We ran AM05 on cubic Pd2HfMg [Fm-3m, cubic] and found that its volume of the conventional unit cell is 266.0 Å³, its number of atoms in the cell is 16 and its volume per atom is 16.62 Å³. When Nb9Te4Se2 [C2/m] is calculated with r²SCAN+D3(BJ), the volume of the conventional unit cell (Z = 2) is 641.0 Å³ and the volume per atom is 21.37 Å³. We ran PBEsol on monoclinic Zr5InN4 [C2/m, monoclinic] and found that its volume of the conventional unit cell (Z = 2) is 289.2 Å³ and its volume per atom is 14.46 Å³. We ran GFN1-xTB (tight binding) on AlAs and found that its volume of the conventional unit cell is 173.6 Å³ and its number of formula units Z is 4. We ran PBEsol on Ti7Mn2 [C2/m] and found that its volume of the conventional unit cell (Z = 2) is 268.3 Å³. We ran PET-OMat-S (machine-learned potential) on L21 InMnNi2 and found that its volume of the conventional unit cell (16 atoms) is 220.5 Å³. When CrV2O4 [I41md] is calculated with r2SCAN, the volume of the conventional unit cell (Z = 4) is 269.9 Å³. We ran r2SCAN on cubic AlGa3 [Pm-3m, cubic] and found that its volume of the conventional unit cell is 68.72 Å³ and its number of atoms in the cell is 4. When tetragonal Al3CuAg3 [I4mm, tetragonal] is calculated with r²SCAN+rVV10, the volume of the conventional unit cell is 213.9 Å³ and the number of atoms in the cell is 14. When D019 WCo3 [P63/mmc] is calculated with PBEsol, the volume of the conventional unit cell (8 atoms) is 89.18 Å³. When orthorhombic NbTaN2Cl2 [Pmm2, orthorhombic] is calculated with r2SCAN, the volume of the conventional unit cell (6 atoms) is 110.8 Å³. We ran r2SCAN on orthorhombic Pt5Co [Cmmm, orthorhombic] and found that its volume of the conventional unit cell (12 atoms) is 177.2 Å³. When cubic BiRuNb [F-43m, cubic] is calculated with r2SCAN, the volume of the conventional unit cell is 246.9 Å³ and the number of atoms in the cell is 12. When tetragonal InYN2 [I-42d, tetragonal] is calculated with LDA, the volume of the conventional unit cell (Z = 4) is 257.1 Å³. We ran PBEsol on tetragonal Pd6MnV [P4/mmm, tetragonal] and found that its volume of the conventional unit cell (Z = 1) is 113.3 Å³. When PtAg2Zn3 [P4/mmm] is calculated with PET-MAD-S 1.6 (machine-learned potential), the volume of the conventional unit cell is 90.91 Å³, the number of atoms in the cell is 6 and the volume per atom is 15.15 Å³.